Formula	Symmetry	Functional	Result
manganese titanium iodide MnTiI4	P-3m1	r2SCAN+U+rVV10	unit cell volume 205.0 Å³; number of atoms in the cell 6
B1 Cs3 O3	P63/m	LDA	cell volume V 374.9 Å³; number of formula units Z 2; volume per atom 26.78 Å³
intermetallic NdSmMg2Ag4	P4/mmm	PBE	conventional cell volume (Z = 1) 181.1 Å³
Heusler ScCu2In	Fm-3m	PBEsol	unit cell volume 252.6 Å³; number of atoms in the cell 16
Ge1 O1 P2 Si1	P21	SevenNet-l3i5 (machine-learned potential)	cell volume V 183.0 Å³; number of formula units Z 2; volume per atom 18.30 Å³
Mg1 Mn1 S1 Se1	Pna21	r2SCAN	conventional cell volume 381.3 Å³; number of atoms in the cell 16; volume per atom 23.83 Å³
intermetallic SrBi3	Pm-3m	optB88-vdW	cell volume 134.8 Å³; number of formula units Z 1; volume per atom 33.69 Å³
scandium silicide Sc3Si2	P4/mbm	r2SCAN+rVV10	cell volume 192.7 Å³; number of atoms in the cell 10
gadolinium scandium molybdenum oxide Gd7ScMo12O48	Cm	r2SCAN	volume of the unit cell (Z = 2) 2317 Å³
titanium nickel silicide TiNi2Si2	P4/nmm	PBEsol	unit cell volume (10 atoms) 126.4 Å³
LaHfSbO6	P312	LAK	volume of the conventional unit cell 131.4 Å³; number of formula units Z 1
B1 PbTe	-	PET-OMat-S (machine-learned potential)	volume of the conventional unit cell 283.9 Å³; number of atoms in the cell 8
FeNbI6	Cm	r2SCAN+U	unit-cell volume 620.2 Å³; number of atoms in the cell 16
MnGeSi2N5	P21/m	r2SCAN	unit cell volume (18 atoms) 200.3 Å³; volume per atom 11.13 Å³
fluorite ThO2	-	PBE0	volume of the conventional unit cell 174.0 Å³; number of formula units Z 4
intermetallic VPd	P4/nmm	optPBE-vdW	unit cell volume 58.18 Å³; number of formula units Z 2
intermetallic Mg4Ni3	C2/m	r2SCAN	volume of the unit cell 222.0 Å³; number of atoms in the cell 14
intermetallic FeRh5Al6	Immm	r2SCAN	conventional cell volume (Z = 2) 309.8 Å³
1T-TiTe2	-	rVV10	unit cell volume 84.24 Å³; number of formula units Z 1; volume per atom 28.08 Å³
K2CdGeSe3S	Cm	PBEsol	unit-cell volume 416.1 Å³; number of atoms in the cell 16; volume per atom 26.01 Å³
indium niobium hydride InNbH5	Imma	PBEsol	conventional cell volume (Z = 4) 265.4 Å³; volume per atom 9.480 Å³
TaW4Ru4	I4/mmm	LDA	cell volume (Z = 2) 268.3 Å³
Cu1 Ga2 N4 Si1	P-6m2	PBEsol	volume of the unit cell (Z = 1) 82.38 Å³
AsSeI	P3m1	r2SCAN+rVV10	unit cell volume 85.80 Å³; number of formula units Z 1
calcium lanthanum vanadium oxide CaLa2VO6	R-3	r2SCAN	volume of the unit cell (hexagonal axes) 398.3 Å³; number of atoms in the cell 30; volume per atom 13.28 Å³
Pb3C2Ge	P3m1	PET-OMat-S (machine-learned potential)	unit cell volume 140.9 Å³; number of atoms in the cell 6
Ti7MnC8	Fm-3m	r2SCAN	volume of the unit cell (Z = 4) 637.4 Å³; volume per atom 9.960 Å³
Al1 As1 In1 N1	Pmm2	r2SCAN	unit cell volume 72.94 Å³; number of formula units Z 1
intermetallic W2IrNi	Pmmm	PBE	volume of the conventional unit cell 57.57 Å³; number of atoms in the cell 4
intermetallic Mn2Al3Ga3	C222	PBEsol	conventional cell volume (16 atoms) 219.8 Å³
TcRu2Si2	I4mm	r2SCAN	conventional cell volume 127.3 Å³; number of formula units Z 2
Sr2ZrTiO6	Pmm2	r2SCAN+rVV10	unit cell volume 131.8 Å³; number of formula units Z 1